compound  symmetry  functional  result
barium palladium oxide BaPdO₃  P6₃/mmc, No. 194  r2SCAN  cell volume 148.1 Å³; number of atoms in the cell 10; volume per atom 14.81 Å³
Ba₅Te₃SSe  Cm, No. 8  HSE06  unit cell volume 798.6 Å³; number of formula units Z 2; volume per atom 39.93 Å³
Zr₂Ti₂CN₃  R3m, No. 160  r2SCAN  unit-cell volume (hexagonal axes, 24 atoms) 264.8 Å³
VPtS₂Te₂  P2/m, No. 10  r2SCAN+D3(BJ)  unit cell volume (Z = 1) 135.2 Å³
HfTiN  Pm  r2SCAN  unit-cell volume 165.7 Å³; number of atoms in the cell 12
iron zinc arsenide Fe₆ZnAs  Fm-3m, No. 225  r2SCAN  volume of the unit cell 394.6 Å³; number of formula units Z 4
indium chromium chloride InCrCl₃  Pm-3m, No. 221  r2SCAN+U  volume of the conventional unit cell 121.5 Å³; number of formula units Z 1
anatase HfO₂  -  MACE-MPA-0 (machine-learned potential)  cell volume V (12 atoms) 171.0 Å³; volume per atom 14.25 Å³
Li-Ba-Sr-Bi compound Li₂BaSrBi₂  P-3m1, No. 164  PET-OMat-S (machine-learned potential)  unit-cell volume 191.2 Å³; number of formula units Z 1
Y₂NO  R-3m, No. 166  PBEsol  unit cell volume (hexagonal axes) 166.3 Å³; number of atoms in the cell 12
Cd₅Zn₂Se₂Te₅  R3m, No. 160  PBEsol  cell volume V (hexagonal axes, 42 atoms) 1289 Å³
GeTiO₃  Amm2, No. 38  PBE  conventional cell volume (Z = 2) 126.5 Å³